First-principles data

CuAg2Sn (I4/mmm) / PET-MAD-S 1.6 (machine-learned potential) / ΔEf: 0.1 eV per atom
Hg5STe4 (Imm2) / GAM / ΔEf: 0.0 eV per atom
La4Ni3O10 (Cmce) / BLYP / ΔEf: -2.4 eV per atom
KScO2 (P4/nmm) / vdW-DF-cx / ΔEf: -3.0 eV per atom
Sr4Nb5O15 (C2/m) / DFT (r2SCAN) / ΔEf: -3.1 eV per atom
Mg2GeO4 (R-3) / optB88-vdW (remark: doubtful: it includes the strain energy of another functional's geometry) / ΔEf: -2.6 eV per atom
Ba4Fe4O11 (Cmmm) / DFT (r2SCAN) / ΔEf: -2.3 eV per atom
Hf3TiIn (Imm2) / DFT-LDA (remark: doubtful: it includes the strain energy of another functional's geometry) / ΔEf: -0.1 eV per atom
chalcopyrite MgSnSb2 / DFT (PBEsol) / ΔEf: -0.1 eV per atom
Nb3MnP4 (Pnnm) / r²SCAN+rVV10 / ΔEf: -0.9 eV per atom
WNi3 (Pmmn) / TPSS (remark: doubtful: it includes the strain energy of another functional's geometry) / ΔEf: -0.1 eV per atom
KPrSiSe4 (P2_1) / DFT (r2SCAN) / ΔEf: -1.5 eV per atom
Ba7HfN6 (Pbcn) / DFT (r2SCAN) / ΔEf: -0.9 eV per atom
pyrite-type OsS2 (Pa-3) / DFT (r2SCAN) / ΔEf: -0.5 eV per atom [experimental value: formation enthalpy = -34.9 kcal/mol (298 K)]
W2Mo2Te5Se3 (Pm) / optB88-vdW / ΔEf: -0.3 eV per atom
Ag2CuAsTe4 (I-4) / MACE-MPA-0 (machine-learned potential) / ΔEf: 0.0 eV per atom
HfSnSeTe3 (Pm) / DFT (r2SCAN) (remark: doubtful: it includes the strain energy of another functional's geometry) / ΔEf: -0.6 eV per atom
AgAuCuNbTe4 (P222) / DFT (r2SCAN) / ΔEf: -0.3 eV per atom
Zn3TeSe2O4 (P2_1) / r²SCAN+rVV10 / ΔEf: -1.1 eV per atom
Be3Ge (P-3), no spin / DFT (r2SCAN) / ΔEf: 0.1 eV per atom
C15 LaOs2 / DFT (r2SCAN) / ΔEf: 0.0 eV per atom
Gd2Hf4O11 (Cm) / DFT (r2SCAN) / ΔEf: -3.8 eV per atom
NiRu2Si2 (Pmma) / MACE-MPA-0 (machine-learned potential) / ΔEf: -0.3 eV per atom
rhombohedral perovskite lanthanum aluminate / DFT (PBEsol) / ΔEf: -3.4 eV per atom [experimental value: formation enthalpy = -1801.6 kJ/mol (perovskite, 298 K)]
SrYCuS3 (Pnma) / r²SCAN+rVV10 / ΔEf: -2.0 eV per atom
Sb4Te3S3 (Cm) / optB86b-vdW / ΔEf: -0.2 eV per atom
RuPtAg (P4/nmm) / DFT (r2SCAN) / ΔEf: 0.0 eV per atom
CH7N7O4 (Pc) / r²SCAN+rVV10 / ΔEf: -0.2 eV per atom
Ta2VC2 (R-3m) / DFT-LDA / ΔEf: -0.6 eV per atom
Pd3PtSi4 (Pm) / MACE-MPA-0 (machine-learned potential) / ΔEf: -0.6 eV per atom
Sr2CdO3 (P-3m1) / DFT (r2SCAN) / ΔEf: -2.4 eV per atom
CsPdNpSe3 (Cmcm) / r²SCAN+rVV10 / ΔEf: -1.3 eV per atom